Hf2N3Y (P-3m1), +2% [0001] uniaxial strain by LDA → N(E) within ~0.2 eV of E_F 0.264 states/eV per atom
P4TaV2W (Fmm2) by r2SCAN → N(E) within ~0.2 eV of E_F 0.404 states/eV per atom
As2CaCu4 (R-3m) by r²SCAN+SOC → N(E) within ~0.2 eV of E_F 0.188 states/eV per atom
ZnTi2Mo (P4/mmm) by vdW-DF3-opt2 → N(E) within ~0.2 eV of E_F 0.957 states/eV per atom, Fermi velocity averaged over the Fermi surface 3.222 10⁵ m/s
B3Mo (R-3m) by r2SCAN → N(E) within ~0.2 eV of E_F 0.114 states/eV per atom, Hill-averaged shear modulus G_H 232.3 GPa, Young's modulus (Voigt–Reuss–Hill average) 545.5 GPa, c11 625.6 GPa, c12 102.0 GPa, c13 161.6 GPa
Mo4N3 (I4/mmm) by PBEsol → N(E) within ~0.2 eV of E_F 0.887 states/eV per atom
BaBr6Ni (R-3m) by PBEsol → N(E) within ~0.2 eV of E_F 0.368 states/eV per atom
In5ScZr4 (110) surface (P4/mmm), 8.8 Å thick layer by r2SCAN → N(E) within ~0.2 eV of E_F 0.956 states/eV per atom
h-Al2Ti by LDA → N(E) within ~0.2 eV of E_F 0.436 states/eV per atom
Mn2Fe2PtNi3 (I4mm) by WC → N(E) within ~0.2 eV of E_F 1.113 states/eV per atom, spin polarisation near the Fermi level 25.66 %, maximum local spin moment 2.662 μB
PdIn (Pm-3m), +2.25% uniaxial strain along [111], other dimensions held by PBEsol → N(E) within ~0.2 eV of E_F 0.365 states/eV per atom, Fermi velocity averaged over the Fermi surface 9.649 10⁵ m/s, elastic strain energy 5.203 meV/atom, tension-positive uniaxial stress 4.245 GPa
La5Ag4Sn (P4/mmm), +1.12% shear strain between [110] and [001] by BLYP → N(E) within ~0.2 eV of E_F 1.166 states/eV per atom, elastic strain energy 0.163 meV/atom, shear stress σ_s 0.176 GPa
AlW (Fd-3m) by PBEsol+SOC → N(E) within ~0.2 eV of E_F 0.217 states/eV per atom, Fermi velocity averaged over the Fermi surface 3.750 10⁵ m/s
Cs2LaO6Ru (Fm-3m) by LDA (VWN) → N(E) within ~0.2 eV of E_F 0.555 states/eV per atom
CoIr2PdY2 (C2/m) by r2SCAN (remark: not the ground state) → N(E) within ~0.2 eV of E_F 0.589 states/eV per atom, spin polarisation near the Fermi level -4.01 %, maximum local spin moment 1.873 μB
Al3Te2 (R-3m) by PBEsol → N(E) within ~0.2 eV of E_F 0.309 states/eV per atom, Hill-averaged shear modulus G_H 26.36 GPa, Young's modulus (Voigt–Reuss–Hill average) 68.22 GPa, c11 84.06 GPa, c12 26.78 GPa, c13 47.19 GPa
GeHfTi (001) surface (I4/mmm), 22.1 Å thick layer by PBEsol → N(E) within ~0.2 eV of E_F 0.925 states/eV per atom
Co2Ge2LaZr (P-3m1) by WC → N(E) within ~0.2 eV of E_F 0.642 states/eV per atom
Ag4SrSb2 (R-3m) by r²SCAN+SOC → N(E) within ~0.2 eV of E_F 0.128 states/eV per atom
SiZr5 (Cmmm) by HSE06 → N(E) within ~0.2 eV of E_F 1.001 states/eV per atom
BaMnP (P4/nmm) by v2-sregTM → N(E) within ~0.2 eV of E_F 0.532 states/eV per atom, spin polarisation near the Fermi level -12.36 %, maximum local spin moment 1.689 μB
CaMnRhSi2 (I-4m2) by PBEsol+SOC → N(E) within ~0.2 eV of E_F 0.459 states/eV per atom, maximum local spin moment 2.529 μB, largest single-atom μ_orb (magnitude) 0.028 μB
TiZnAu (I4mm) by r2SCAN → N(E) within ~0.2 eV of E_F 0.498 states/eV per atom, Fermi velocity averaged over the Fermi surface 5.666 10⁵ m/s, spin polarisation near the Fermi level 3.73 %, maximum local spin moment 0.771 μB
NiTlTe (C2/m), on the lattice of NiTlSe by r2SCAN → N(E) within ~0.2 eV of E_F 0.329 states/eV per atom
Pt (R-3m), +1% biaxial strain in the (0001) plane by optB88-vdW → N(E) within ~0.2 eV of E_F 1.913 states/eV per atom, Fermi velocity averaged over the Fermi surface 3.328 10⁵ m/s
Ru3NbN4 (Pm-3m) by GAM → N(E) within ~0.2 eV of E_F 0.742 states/eV per atom, spin polarisation near the Fermi level -54.96 %
Hf2S (P63/mmc), +2.25% [0001]/[11-20] shear strain by r2SCAN (remark: doubtful) → N(E) within ~0.2 eV of E_F 0.425 states/eV per atom
AsIrTi (P-62m) by HSE06 → N(E) within ~0.2 eV of E_F 0.420 states/eV per atom
AgAl3Ti4 (I4/mmm), keeping the Sc4AgAl3 lattice by LDA → N(E) within ~0.2 eV of E_F 1.250 states/eV per atom
Ir7In (Fm-3m) by SCAN (remark: doubtful) → N(E) within ~0.2 eV of E_F 0.691 states/eV per atom
Nb3Si2Zr (Fmm2), (010)-plane biaxial strain: -1% by r2SCAN → N(E) within ~0.2 eV of E_F 0.614 states/eV per atom, elastic strain energy 3.895 meV/atom, half-trace of the in-plane stress tensor (compression negative) -3.607 GPa
Ti8V (I4/mmm) by r2SCAN → N(E) within ~0.2 eV of E_F 1.942 states/eV per atom